Simulation summary

KLuO2 (space group R-3m), at 300 K by r²SCAN → lattice thermal conductivity κL of an individual 100 nm crystallite along the a axis 9.2 W/m-K, lattice contribution to the thermal conductivity along b within one grain of size 100 nm 9.2 W/m-K, lattice thermal conductivity along the c axis within a single 100 nm grain 2.7 W/m-K
SrCaSb (space group I4/mmm, no. 139), calculated at 300 K by r2SCAN+rVV10 → lattice thermal conductivity κL of an individual 100 nm crystallite along the a axis 3.9 W/m-K, lattice contribution to the thermal conductivity along b within one grain of size 100 nm 3.9 W/m-K, lattice thermal conductivity along the c axis within a single 100 nm grain 1.9 W/m-K